Simulation summary

Task: estimate the DFT (r2SCAN) result for La2Ti3O9 (space group P-1).
Answer: unit cell volume (28 atoms) 370.4 Å³

Q: What does DFT (PBEsol) give for Pb2SeTe (space group P-4m2)?
A: The unit cell volume is 170.4 Å³ and the number of formula units Z is 1.

Task: estimate the DFT (PBE) result for Si5C3Sn2 (space group Cm).
Answer: unit cell volume 328.1 Å³ and number of atoms in the cell 20

Task: estimate the r2SCAN+D4 result for AlSiTe3 (space group P-31m).
Answer: unit cell volume (Z = 2) 293.9 Å³